Simulation summary

GGA-PBE run on MgZnO2 in Cm finished: unit cell volume = 392.9 Å³, number of formula units Z = 8, volume per atom = 12.28 Å³
PET-OMat-S (machine-learned potential) run on tetragonal Al₂Co₂IrPtTi₂ in P4̄m2 finished: unit cell volume (8 atoms) = 111.0 Å³, volume per atom = 13.88 Å³
GGA-PBEsol run on monoclinic Cr₂N₇Nb₄V in C2/m (remark: doubtful) finished: unit cell volume (Z = 2) = 272.3 Å³, volume per atom = 9.725 Å³
MS-B86bl run on tetragonal CaH₆IrNa in P4/nmm finished: unit cell volume (18 atoms) = 199.7 Å³, volume per atom = 11.09 Å³